DFT results

[r²SCAN] BaZn5 (Cmcm, orthorhombic): pressure coefficient of the highest-frequency mode = 7.9 cm-1/GPa, Gruneisen parameter of the highest phonon mode = 1.92, minimum mode Grüneisen parameter γ_min (ω ≥ 50 cm-1) = 0.6, K = 57 GPa